{"formula": "bismuth uranate", "sg": "P-3m1", "case": "element: O", "xc": "r2SCAN, initial state alone", "mean initial-state O 1s core-level binding energy [eV]": 527.48, "maximum O 1s BE difference between sites (initial-state estimate) [eV]": 0.37}